Computed values

DFT-r2SCAN predicts that the 151Eu Mössbauer effect in tetragonal Eu3Ag2 (space group P4/mbm) has a mean isomer shift against EuF3 of -6.4 mm/s.